Q: What does WC give for Ca2 Se3 Sn1 [P-3m1]?
A: The cell volume (6 atoms) is 156.1 Å³ and the volume per atom is 26.01 Å³.